With revPBE0, we obtain for Hg4STe3 (space group No. 156) a unit-cell volume (8 atoms) of 269.3 Å³ and a volume per atom of 33.66 Å³.
With GFN1-xTB (tight binding), we obtain for GeC3 (space group No. 44) a unit-cell volume (16 atoms) of 140.7 Å³.